{"formula": "Cd₂ZnAs₆", "sg": "F222, orthorhombic", "case": "temperature: 900, bands: hse06, carriers: holes, doping: 19", "xc": "AMSET without the carriers' screening of phonons (r2SCAN's bands fitted to HSE06's, with spin-orbit coupling)", "mobility of holes at 900 K by AMSET [cm²/(V s)]": 13, "mobility of holes at 900 K by AMSET along the second-best axis [cm²/(V s)]": 11, "share of polar phonons in the pure crystal's scattering of holes at 900 K [%]": 97, "rate at which polar phonons scatter holes in the pure crystal at 900 K [per ps]": 141.6, "mobility with 10¹⁹ holes per cm³ at 900 K by AMSET [cm²/(V s)]": 13, "conductivity with 10¹⁹ holes per cm³ at 900 K by AMSET [S/cm]": 20}